Computed values

compound  space group  functional  real dielectric function ε1(633 nm)  imaginary relative permittivity (2nk) at 633 nm
V5Ru2Rh  I4/mmm  r2SCAN  0.76  39